First-principles data

compound & space group & theory & result \\
\hline
ZrTi2PdO & I4/mcm & DFT (r2SCAN) & fractional change in magnetic moment per fractional change in volume 3.04; K 172 GPa \\
AgBaGe2 & #63 & DFT (r2SCAN) & per-atom electron population of the occupied Ba(5p) states 6.0; centroid of the occupied Ba 5p PDOS (E_F = 0) -13.48 eV; per-atom electron population of the occupied Ag(4d) states 9.7; centroid of the occupied Ag 4d PDOS (E_F = 0) -5.14 eV; per-atom electron population of the occupied Ge(4s) states 1.6; centroid of the occupied Ge 4s PDOS (E_F = 0) -8.16 eV \\